Q: What does r2SCAN + SOC give for holes in Mg2CdO3 (P-3m1)?
A: The Seebeck coefficient at 900 K (doping 1e+18 per cm³) is 900 μV/K, the Seebeck coefficient at 900 K (doping 1e+19 per cm³) is 702 μV/K, the Seebeck coefficient at 900 K (doping 1e+20 per cm³) is 503 μV/K and the Seebeck coefficient at 900 K (doping 1e+21 per cm³) is 306 μV/K.